Simulation summary

compound	symmetry	case	theory	remark	result
Ge0.06Si0.28Te0.19Se0.47 glass	-	-	r²SCAN with HSE06's shift	a learned potential made the glass	refractive index (1550 nm) 2.371
Ca1 Ge1 Mn1	P4/nmm	-	HSE06	-	ion-clamped dielectric constant 14.4; refractive index 3.79; optical birefringence 0.357; normal-incidence reflectance below the band gap 0.339; clamped-ion polarisability 12.5 Å³ per formula unit
Ag1 Nb1 O8 P2	C2/m	holes	r²SCAN + spin-orbit coupling	The holes are so heavy that they may hop rather than move in bands, which the calculation assumes	peak relaxation-time-normalized power factor at 300 K 9.4 ×10¹⁰ W/(m K² s); peak relaxation-time-normalized power factor at 600 K 8.0 ×10¹⁰ W/(m K² s); peak relaxation-time-normalized power factor at 900 K 6.2 ×10¹⁰ W/(m K² s)
MgGa8Al2	P-1	-	r2SCAN	-	colour parameter L* 96; a* (CIELAB colour) 0.00; color parameter b* -1; CIELAB chroma C* 1
Al1 Mg3 Mo5 Na1 O20	P-1	-	r2SCAN	-	B/G 2.01; vl 5.54 km s⁻¹; sound velocity vT (shear mode) 3.03 km s⁻¹; mean sound velocity vm 3.38 km s⁻¹; Debye temperature (ΘD) 421 K; minimum phonon thermal conductivity 1.1 W/m-K
Cr1 Li2 O8 Tc3	R3m	-	r²SCAN+U	-	electric field gradient Vzz at Cr -3.03 ×10²¹ V/m²; electric field gradient asymmetry η at the chromium nucleus 0.00; absolute value of the nuclear quadrupole coupling constant of chromium 11.0 MHz; max. NQR freq. (Cr) 5.50 MHz; electric field gradient Vzz at Tc 9.77 ×10²¹ V/m²; electric field gradient asymmetry η at the technetium nucleus 0.40
Ta1 V1 W2	Imm2	-	r2SCAN	-	electron-phonon resistivity at 300 K 10 μΩ-cm
B1 Ni2	Pnma	neutral oxygen interstitial (O_i), 24-atom host supercell, Ni-rich regime	MS1	doubtful: it includes the strain energy of another functional's geometry	defect formation enthalpy ΔHf 1.0 eV
As1 S3 Si1	C2/m	-	GW (G₀W₀@PBE)	-	computed band gap 2.5 eV
Mg1 Rh4 Y1	F-43m	-	r2SCAN	-	colour parameter L* 86; a* (CIELAB colour) 2; color parameter b* 2; CIELAB chroma C* 3
Y2Au2Sn	P42/mnm	-	r2SCAN	-	interband imaginary permittivity ε″ at 0.5 eV 56; interband imaginary permittivity ε″ at 0.75 eV 51; interband imaginary permittivity ε″ at 1 eV 40; interband imaginary permittivity ε″ at 1.25 eV 33; interband imaginary permittivity ε″ at 1.5 eV 26; interband imaginary permittivity ε″ at 2 eV 24
Ag4Zn2TiGeS8	C2	-	PBEsol	-	conduction-band effective mass 0.28 m0